Simulation summary

Formula & Symmetry & Case & Theory & Remark & Result & observed \\
\hline
BaVAsO$_6$ & P312 & - & r2SCAN meta-GGA & - & lattice parameter a 4.983 Å; cell length c 5.750 Å; mass density 4.824 g/cm^3; ⟨d$_{NN}$⟩ 1.935 Å & - \\
Ta$_2$O$_5$ & Cmmm & Te atom occupying a Ta lattice site ($\mathrm{Te_{Ta}}$), with 25% tellurium & r2SCAN meta-GGA & - & theoretical maximum bandgap in the neighbourhood of the Fermi energy 0.814 eV; theoretical HOMO-LUMO energy gap ΔE$_{HL}$ 0.000 eV & undoped Ta2O5 (orthorhombic): band gap 4.1 eV \\
TaWMo14 & P4/mmm & neutral Ta-on-Mo antisite (site 2 of 5), 32-atom cell, from the pure elements & HSE06 hybrid DFT & doubtful: it includes the strain energy of another functional's geometry & formation energy -0.7 eV & - \\
TiHfCN & R3m & - & MS-PBEl & - & electronic density of states near the Fermi level (within about 0.2 eV) 0.286 states/eV per atom; average v$_F$ 6.907 10⁵ m/s & - \\